Calculated properties

monoclinic ZrLiKS₃ [No. 11] was studied in DFT-r2SCAN, where its formation energy equals -1.73 eV/atom. Within DFT-HSE06, RbBiGeS4 [P21/c] is found to have a formation energy of -0.69 eV/atom. HfTiSnO6 [P21/c] was studied in DFT-r2SCAN, where its formation energy equals -2.96 eV/atom. orthorhombic CrTlO₂Cl₂ [No. 25] was studied in r2SCAN+rVV10, where its formation energy equals -1.40 eV/atom. trigonal MnHg₃S₂F₆ [No. 164] was studied in r2SCAN+U+rVV10, where its formation energy equals -1.61 eV/atom. Within DFT-HSE06, tetragonal PbLi₂GeSe₄ [No. 121] is found to have a formation energy of -0.82 eV/atom. Within DFT-r2SCAN, La6Ni2Rh [P21/c] is found to have a formation energy of -0.30 eV/atom. Within r2SCAN+rVV10, orthorhombic SnPb₂STeSe [No. 63] (remark: doubtful: it includes the strain energy of another functional's geometry) is found to have a formation energy of -0.50 eV/atom. trigonal CrNb₃C₂N₂ [No. 156] (FM spin arrangement) was studied in DFT-PBEsol, where its formation energy equals -0.72 eV/atom. Within revTPSS, La3Ni [Pnma] is found to have a formation energy of -0.12 eV/atom. As measured, La3Ni (Pnma) has a formation enthalpy of -52.1 kJ/mol. Within DFT-r2SCAN, rhombohedral NiCu₂Fe₅ [No. 166] (remark: doubtful: it includes the strain energy of another functional's geometry) is found to have a formation energy of 0.15 eV/atom. Within DFT (LDA), Fe2Ni2Tl [R-3m] (remark: doubtful: it includes the strain energy of another functional's geometry) is found to have a formation energy of 0.29 eV/atom.